formula & symmetry & case & functional & result \\
\hline
Nb9AsO25 & P4/n, #85 & - & HSE06 & effective mass of electrons 1.04 m0 \\
Rh6Zn5Ga & Cmmm, #65 & - & phonons alone in PBEsol, at 300 K & electron mean free path at 300 K 21.6 nm \\
CaNiGe2O6 & C2/c & at 600 K & r2SCAN+U & 50% thermal conductivity accumulation frequency 71 cm⁻¹; 90% thermal conductivity accumulation frequency 218 cm⁻¹ \\
Li2SnSe3 & Cc, #9 & - & r2SCAN+rVV10 & number of 5s electrons per tin atom in filled states 1.2; occupied Sn 5s band centre relative to the VBM -7.61 eV; number of 5p electrons per tin atom in filled states 2.0; number of 4p electrons per selenium atom in filled states 4.8; occupied Se 4p band centre relative to the VBM -1.66 eV \\